Computed values

AgCl6CsPu (P-31c)
functional: r²SCAN+rVV10
size of the spin moment per plutonium atom with spin-orbit interaction included: 3.68 Bohr magnetons
net spin magnetisation including spin-orbit coupling: 3.84 μB per formula unit

Bi2Fr3LaO6 (P-3m1)
functional: r²SCAN+SOC
SOC-corrected r2SCAN band gap: 3.10 eV

wadeite (K2O9Si3Zr), hole-type charge carriers
functional: HSE06+SOC
remark: The holes are so heavy that they may hop rather than move in bands, which the calculation assumes
thermopower at 900 K for a doping level of 1e+18 cm⁻³: 863 uV/K
thermopower at 900 K for a doping level of 1e+19 cm⁻³: 665 uV/K
thermopower at 900 K for a doping level of 1e+20 cm⁻³: 467 uV/K
thermopower at 900 K for a doping level of 1e+21 cm⁻³: 269 uV/K

C4H16Mo4N2O14 (P-1)
functional: r²SCAN+U+rVV10
energy above hull (E_hull): 151 meV atom⁻¹
volumetric mass density: 2.98 g/cc